triclinic C₈H₂₂Al₂F₂N₂O₈P₂ (space group P-1, No. 2); r²SCAN+rVV10; B/G ratio 2.26; longitudinal speed of sound 4.34 km s⁻¹; shear wave velocity 2.29 km s⁻¹; average sound velocity 2.56 km s⁻¹; θD 365 K; lower limit of lattice thermal conductivity 1.1 W/m·K
wurtzite zinc telluride (space group P6₃mc, No. 186), substitutional F impurity at the Te site; r²SCAN+rVV10 with HSE06 band edges; (+1/-1) defect level above the top of the valence band 1.21 eV; (+1/-1) defect level below the bottom of the conduction band 1.13 eV